With PBEsol+DMFT, we obtain for MgTiZnGa (Pmmm) a Sommerfeld coefficient γ of 5.616 mJ/(mol K²).

Calculations on PbSn2As2 (R-3m) with r²SCAN+rVV10 yield a ΔE_hull of 0.0 meV/atom, a cohesive energy of 3.34 eV/atom, a DOS at the Fermi level of 0.26 per eV per atom, a band-structure Sommerfeld coefficient γ_band of 3.05 mJ/(mol K²), a ρ_calc of 7.51 g/cm³ and a formation energy per atom including spin-orbit coupling of -0.082 eV/atom.

With PBEsol+DMFT, we obtain for HfTiZn4Al6 (I-42m) a Sommerfeld coefficient γ of 11.35 mJ/(mol K²).

Calculations on Sr6Cr9O2S22 (R-3) with r2SCAN yield an isochoric heat capacity CV at T = 50 K of 230 J/(mol K), an isochoric heat capacity CV at T = 100 K of 511 J/(mol K), an isochoric heat capacity CV at T = 200 K of 780 J/(mol K), an isochoric heat capacity CV at T = 298 K of 874 J/(mol K), an isochoric heat capacity CV at T = 600 K of 944 J/(mol K) and an isochoric heat capacity CV at T = 1000 K of 963 J/(mol K).

Calculations on RbCl (R3m) with PET-OMAD-S (machine-learned potential) yield an entropy (298.15 K) of 96.22 J/(mol K). Measurements on RbCl (cubic, Fm-3m) find a standard entropy of 96 J/(mol K) (298 K).

Calculations on BaMg5Ga3 (Cmcm) with r2SCAN yield a ΔE_hull of 24 meV/atom, a cohesive energy of 2.38 eV/atom, a DOS at the Fermi level of 0.39 per eV per atom, a band-structure Sommerfeld coefficient γ_band of 8.37 mJ/(mol K²) and a ρ_calc of 3.54 g/cm³.

With r2SCAN, we obtain for PaCuP2 (I4/mmm) a ΔE_hull of 42 meV/atom, a cohesive energy of 5.12 eV/atom, a DOS at the Fermi level of 0.68 per eV per atom, a band-structure Sommerfeld coefficient γ_band of 6.36 mJ/(mol K²), a ρ_calc of 8.74 g/cm³ and a formation energy per atom including spin-orbit coupling of -0.870 eV/atom.

Calculations on ZrMoN2 (P-6) with PBEsol+DMFT yield a Sommerfeld coefficient γ of 2.340 mJ/(mol K²).

Calculations on a Fe2IrAl3(110) slab (P4/mmm) (6.2 Å film) with PBEsol+DMFT yield a Sommerfeld coefficient γ of 73.32 mJ/(mol K²).

With r2SCAN, we obtain for ZrCu3Zn2 (P63/mmc) a ΔE_hull of 38 meV/atom, a cohesive energy of 3.56 eV/atom, a DOS at the Fermi level of 0.46 per eV per atom, a band-structure Sommerfeld coefficient γ_band of 6.42 mJ/(mol K²) and a ρ_calc of 8.02 g/cm³.

Calculations on Ni8Al (I4/mmm) with r2SCAN yield a ΔE_hull of 24 meV/atom, a cohesive energy of 4.70 eV/atom, a DOS at the Fermi level of 0.85 per eV per atom, a band-structure Sommerfeld coefficient γ_band of 18.09 mJ/(mol K²) and a ρ_calc of 8.56 g/cm³.

With PBEsol+DMFT, we obtain for Mn2AlB2 MAB phase (Cmmm) (-2% uniaxial strain along [001]) a Sommerfeld coefficient γ of 14.065 mJ/(mol K²).

Calculations on LaCe2Cu2Al7 (R-3m) with r2SCAN yield a ΔE_hull of 0.0 meV/atom, a cohesive energy of 4.24 eV/atom, a DOS at the Fermi level of 0.62 per eV per atom, a band-structure Sommerfeld coefficient γ_band of 17.5 mJ/(mol K²) and a ρ_calc of 5.22 g/cm³.

With PBEsol+DMFT, we obtain for ZrNbFe (P4/mmm) (1 + 1 superlattice) a Sommerfeld coefficient γ of 10.599 mJ/(mol K²).

Calculations on ZrAu2Zn (Fm-3m) with r2SCAN yield a ΔE_hull of 0.0 meV/atom, a cohesive energy of 4.01 eV/atom, a DOS at the Fermi level of 0.38 per eV per atom, a band-structure Sommerfeld coefficient γ_band of 3.60 mJ/(mol K²), a ρ_calc of 12.86 g/cm³ and a formation energy per atom including spin-orbit coupling of -0.530 eV/atom.

With r²SCAN+rVV10, we obtain for La3Y4Te8 (C2/m) a ΔE_hull of 28 meV/atom, a cohesive energy of 5.05 eV/atom, a DOS at the Fermi level of 0.50 per eV per atom, a band-structure Sommerfeld coefficient γ_band of 17.7 mJ/(mol K²), a ρ_calc of 6.02 g/cm³ and a formation energy per atom including spin-orbit coupling of -1.704 eV/atom.

Calculations on Ba3MnTi2O9 (P63mc) with r²SCAN+U yield a vibrational contribution to the entropy at 50 K of 21 J/(mol K), a vibrational contribution to the entropy at 100 K of 80 J/(mol K), a vibrational contribution to the entropy at 200 K of 207 J/(mol K), a vibrational contribution to the entropy at 298 K of 315 J/(mol K), a vibrational contribution to the entropy at 600 K of 546 J/(mol K) and a vibrational contribution to the entropy at 1000 K of 729 J/(mol K).

With PBEsol+DMFT, we obtain for a V3B4(010) slab (Immm) (7.5 Å film) a Sommerfeld coefficient γ of 20.510 mJ/(mol K²).

With r2SCAN, we obtain for Sr2UPuN4 (P2/m) a cohesive energy of 5.35 eV/atom, a DOS at the Fermi level of 0.21 per eV per atom, a band-structure Sommerfeld coefficient γ_band of 4.00 mJ/(mol K²), a ρ_calc of 8.91 g/cm³ and a formation energy per atom including spin-orbit coupling of -1.444 eV/atom.

Calculations on Ta3Ru4Zn (P4/mmm) with r2SCAN yield a ΔE_hull of 0.0 meV/atom, a cohesive energy of 6.78 eV/atom, a DOS at the Fermi level of 0.46 per eV per atom, a band-structure Sommerfeld coefficient γ_band of 8.72 mJ/(mol K²), a ρ_calc of 13.94 g/cm³ and a formation energy per atom including spin-orbit coupling of -0.472 eV/atom.

Calculations on CaV2O(PO4)2 (Pnma) with r²SCAN+U yield a vibrational contribution to the entropy at 50 K of 13 J/(mol K), a vibrational contribution to the entropy at 100 K of 52 J/(mol K), a vibrational contribution to the entropy at 200 K of 143 J/(mol K), a vibrational contribution to the entropy at 298 K of 225 J/(mol K), a vibrational contribution to the entropy at 600 K of 416 J/(mol K) and a vibrational contribution to the entropy at 1000 K of 578 J/(mol K).

With r2SCAN, we obtain for hexagonal Mn3Ge an isochoric heat capacity CV at T = 50 K of 22.0 J/(mol K), an isochoric heat capacity CV at T = 100 K of 60.8 J/(mol K), an isochoric heat capacity CV at T = 200 K of 86.8 J/(mol K), an isochoric heat capacity CV at T = 298 K of 93.6 J/(mol K) and an isochoric heat capacity CV at T = 600 K of 98.4 J/(mol K).

With r2SCAN, we obtain for SrMnNiAs2 (I-4m2) a ΔE_hull of 55 meV/atom, a cohesive energy of 3.86 eV/atom, a DOS at the Fermi level of 0.47 per eV per atom, a band-structure Sommerfeld coefficient γ_band of 5.50 mJ/(mol K²) and a ρ_calc of 5.89 g/cm³.

With r²SCAN+rVV10, we obtain for CuSI (C2/m) a ΔE_hull of 63 meV/atom, a cohesive energy of 3.02 eV/atom, a DOS at the Fermi level of 0.45 per eV per atom, a band-structure Sommerfeld coefficient γ_band of 3.18 mJ/(mol K²), a ρ_calc of 4.86 g/cm³ and a formation energy per atom including spin-orbit coupling of -0.128 eV/atom.